Simulation summary

compound, space group, system, method, remark, result
LiIn5O8, F-43m, (100) surface, r2SCAN, -, specific surface energy 0.9 J/m²
Co3Se4O10Cl2, C2/m, -, r²SCAN+U, -, mean Co on-site force constant 139 N/m; mean Se on-site force constant 515 N/m; mean Cl on-site force constant 80 N/m; mean O on-site force constant 226 N/m
sulvanite Cu3VS4, P-43m, -, revPBE, -, theoretical min. direct gap 1.28 eV
cubic TiMnFeSb, F-43m, -, r2SCAN, -, magnitude of the Ti spin magnetic moment with spin-orbit coupling 1.09 μ_B; magnitude of the Mn spin magnetic moment with spin-orbit coupling 3.29 μ_B; magnitude of the Fe spin magnetic moment with spin-orbit coupling 2.54 μ_B; net spin moment with SOC 4.31 μB per formula unit
Mg2B2O5, P-1, "Li on Mg's site, site 2i at 0.27 0.63 0.9", r²SCAN with HSE06 band edges, further charges may be stable, ZPL energy for electron capture by the 0 charge state 5.27 eV; Franck–Condon shift for electron capture at charge 0 1.41 eV; mean energy of the phonons coupled to electron capture by a center of charge 0 96 meV; lower bound to the Huang-Rhys S factor for electron capture at a centre in charge state 0 14.6; classical electron capture barrier ΔEb (initial charge 0) 2.66 eV; emission peak energy for radiative electron capture in charge state 0 3.87 eV
triclinic C₁₃H₁₀F₂N₂O₃, P-1, -, r²SCAN+rVV10, -, ⟨q_Bader⟩(C) 0.42 e; ⟨q_Bader⟩(H) 0.24 e; ⟨q_Bader⟩(O) -1.25 e; ⟨q_Bader⟩(N) -1.35 e; ⟨q_Bader⟩(F) -0.69 e
monoclinic BiSe₂ (bismuth diselenide), C2/m, "As_Se defect, site 4i at 0.39 0 0.93", DD-RSH-CAM, -, charge-state transition level (+3/-1) referenced to the VBM 0.54 eV; charge-state transition level (+3/-1) under the CBM 0.52 eV
orthorhombic ThNbC₂, Pnma, -, r2SCAN, -, ε2^inter(3 eV) 11; ε2^inter(5 eV) 10
tetragonal Ta₈W, I4/mmm, +5.4% shear strain between [100] and [001], PET-MAD-S 1.6 (machine-learned potential), -, energy difference ΔE with respect to the unstrained lattice 8.682 meV per atom; stress in shear 2.923 GPa
hexagonal Co₂Ta₉S₆, P-62m, dilute Mn solute, r2SCAN, it replaces Co, solution energy at the solubility limit 0.34 eV; ΔV 0.9 Å³ per solute atom; impurity magnetic moment 0.6 μ_B
tetragonal Li₆ZnO₄, P4₂/nmc, -, HSE06, -, theoretical band-gap energy 5.5 eV
tetragonal MnFeZn₄, P4/mmm, -0.8% uniaxial strain along [100], vdW-DF, -, DOS within ~0.2 eV of EF 0.545 states/eV per atom; spin polarization ratio near the Fermi energy -28.79 %; maximum local spin moment 3.077 μ_B
cubic Tl₃VS₄ (thallium vanadium sulfide), I-43m, electrons, r²SCAN + spin-orbit coupling, -, S at carrier concentration 1e+18 cm⁻³ and T = 300 K -717 μV K⁻¹; S at carrier concentration 1e+19 cm⁻³ and T = 300 K -519 μV K⁻¹; S at carrier concentration 1e+20 cm⁻³ and T = 300 K -323 μV K⁻¹; S at carrier concentration 1e+21 cm⁻³ and T = 300 K -144 μV K⁻¹
tetragonal La₄Co₃Al₁₆, P4/mmm, -, r2SCAN, -, average interband contribution to Im(ε) in the 800–2500 nm range 34
monoclinic LiScAs₂O₇, C2, -, r2SCAN, -, theoretical min. direct gap 4.75 eV
monoclinic La₈RuRh₂, C2/m, -, r2SCAN, -, R at λ = 450 nm 51 %; R at λ = 550 nm 55 %; R at λ = 633 nm 58 %; R at λ = 650 nm 59 %